Simulation summary

DFT-r2SCAN predicts that zinc-blende GeC in F-43m has a conventional cell volume of 96.62 Å³ and a number of atoms in the cell of 8.

PET-OMat-S (machine-learned potential) predicts that Cu2ZnSnS4 in Fmm2 has a unit cell volume (32 atoms) of 650.6 Å³.

DFT-r2SCAN predicts that tetragonal Cu4SiS5 in I-4 has a volume of the conventional unit cell of 347.8 Å³, a number of formula units Z of 2 and a volume per atom of 17.39 Å³.

r2SCAN+U predicts that Ni4Nb2O9 in P3c1 has a unit cell volume (Z = 2) of 317.4 Å³ and a volume per atom of 10.58 Å³.